LiSrTa₂O₆(OH) (Ama2, orthorhombic) by r2SCAN meta-GGA => average Bader volume per Li atom 3.2 Å³, average Bader volume per Sr atom 15.3 Å³, average Bader volume per Ta atom 9.2 Å³, average Bader volume per O atom 15.0 Å³, average Bader volume per H atom 2.5 Å³